{"compound": "clathrate-I Ba4Cu3Ge20", "method": "optB88-vdW", "cell volume [Å³]": 1253, "number of formula units Z": 2}